Simulation summary

## 4H SiC(0001)B on P63mc AlN(0001)A, fit 3
r2SCAN+rVV10 results
work of separation W_sep: 7.08 J m-2
shortest interatomic distance across the interface: 1.91 Å
interface dipole barrier: 0.534 eV

## Fm-3m Pt(111) on Im-3m Na(110), fit 2
r2SCAN+rVV10 results
work of separation W_sep: 2.12 J m-2
shortest interatomic distance across the interface: 2.69 Å
work function of Pt minus that of Na: 2.91 eV

## fcc Cu (100) covered by orthorhombic Y3Ge5 (001), fit 3
r2SCAN+rVV10 results
work of separation W_sep: 2.34 J m-2
shortest interatomic distance across the interface: 2.28 Å
work function of Y3Ge5 minus that of Cu: -0.244 eV

## tetragonal Ba2ZrO4 (110) covered by cubic CdSe (110), fit 3
r2SCAN+rVV10 results
work of separation W_sep: 0.646 J m-2
shortest interatomic distance across the interface: 2.19 Å
interface dipole barrier: 1.37 eV

## Fm-3m MgO(100) on Fm-3m GeTe(100), fit 2
r2SCAN+rVV10 results
work of separation W_sep: 0.403 J m-2
shortest interatomic distance across the interface: 3.19 Å
interface dipole barrier: -0.193 eV

## orthorhombic Ag5SbS4 (010) covered by cubic MgS (100)
r2SCAN+rVV10 results
work of separation W_sep: 0.410 J m-2
shortest interatomic distance across the interface: 2.52 Å
interface dipole barrier: -0.511 eV

## cubic LaB6 (111) covered by rhombohedral Ni3C (01-12)
r2SCAN+rVV10 results
work of separation W_sep: 3.08 J m-2
shortest interatomic distance across the interface: 1.90 Å
work function of Ni3C minus that of LaB6: 0.73 eV

## Rh (111) bonded to B-type pentoxide-type Ta2O5 (100)
r2SCAN+rVV10 results
remark: this method failed a lab check: a work of adhesion's change between two substrates
work of separation W_sep: 1.26 J m-2
work of adhesion (limited to the metal's work of cohesion): 1.26 J m-2
wetting angle θ: 122 deg

## rock-salt MgO (100) covered by cubic Cu3Au (100)
r2SCAN+rVV10 results
remark: this method failed a lab check: work of separation
work of separation W_sep: 0.873 J m-2

## P63/mmc MnSb(10-11) on P-421m BaTe3(100)
r2SCAN+rVV10 results
remark: this method failed a lab check: work of separation
work of separation W_sep: 1.31 J m-2

## Au (001) bonded to anti-CdI2-type Nb2C (01−11)
r2SCAN+rVV10 results
work of separation W_sep: 3.10 J m-2
work of adhesion (limited to the metal's work of cohesion): 2.79 J m-2
wetting angle θ: 0 deg
equilibrium interfacial distance d0: 2.04 Å

## Zn (0001) bonded to SrO-terminated cubic perovskite-type SrTiO3 (001)
r2SCAN+rVV10 results
remark: this method failed a lab check: a work of adhesion's change between two substrates
work of separation W_sep: 0.72 J m-2
work of adhesion (limited to the metal's work of cohesion): 0.72 J m-2